DFT results

La2NiCuBi4 in #115 was studied in r2SCAN+rVV10, where its cell volume V equals 208.8 Å³, its number of atoms in the cell equals 8 and its volume per atom equals 26.10 Å³.
Ti4AlSn in #12 was studied in rev-vdW-DF2, where its cell volume V (12 atoms) equals 207.9 Å³ and its volume per atom equals 17.33 Å³.
CaAs2P in #2 was studied in r2SCAN+rVV10, where its cell volume V equals 176.2 Å³, its number of atoms in the cell equals 8 and its volume per atom equals 22.03 Å³.
NaRu2P2 in I4/mmm was studied in r2SCAN+rVV10, where its cell volume V equals 152.8 Å³ and its number of atoms in the cell equals 10.
MgHf15C8N8 in #1 was studied in LDA, where its cell volume V equals 369.3 Å³ and its number of atoms in the cell equals 32.
Within HSE, Cs2PbZn2Se3S in #8 is found to have a cell volume V of 550.8 Å³ and a number of atoms in the cell of 18.
Within MACE-MPA-0 (machine-learned potential), HfZrB in #10 is found to have a cell volume V (Z = 4) of 199.3 Å³ and a volume per atom of 16.61 Å³.
KAgF2 in #166 was studied in r²SCAN, where its cell volume V (hexagonal axes, 12 atoms) equals 198.7 Å³.